Calculated properties

rhombohedral Sr2Ca(PO4)2 (space group No. 166) was studied in a calculation of effective masses (r2SCAN on HSE06's structure, without spin-orbit coupling), where its energy separation between the CBM and the opposite-spin conduction band edge equals 0.00 eV, its CB to CB+1 separation ΔE at the CBM k-point equals 0.79 eV, its closest approach in energy of the top valence band to the next lower band around the VBM equals 0.00 eV, its smallest principal effective mass of holes equals 1.79 mₑ, its highest hole effective mass in any crystal direction equals 5.07 mₑ and its absolute VBM offset between spin channels equals 0.00 eV.